First-principles data

WC run on orthorhombic ordered Zn0.2Cd0.8S0.2Se0.8 in No. 44 finished: unit cell volume (20 atoms) = 530.4 Å³
DFT (PBEsol) run on cubic LaO in No. 225 finished: unit cell volume = 132.0 Å³, number of formula units Z = 4
DFT (r2SCAN) run on monoclinic KBiW2O8 in No. 15 finished: unit cell volume = 661.9 Å³, number of atoms in the cell = 48, volume per atom = 13.79 Å³
PET-OMat-S (machine-learned potential) run on cubic NaSc3HgAs4 in No. 215 finished: unit cell volume = 249.7 Å³, number of formula units Z = 1
DFT (PBEsol) run on beta-Ti3Au in No. 223 finished: unit cell volume (8 atoms) = 128.1 Å³, volume per atom = 16.01 Å³
DFT (PBEsol) run on rhombohedral Li6CdZn in No. 166 finished: unit cell volume (hexagonal axes) = 401.6 Å³, number of formula units Z = 3
DFT (PBEsol) run on orthorhombic TiTaSi4 in No. 38 finished: unit cell volume (12 atoms) = 171.8 Å³, volume per atom = 14.31 Å³
SCAN+rVV10 run on orthorhombic KS in No. 71 finished: unit cell volume = 254.4 Å³, number of atoms in the cell = 8, volume per atom = 31.79 Å³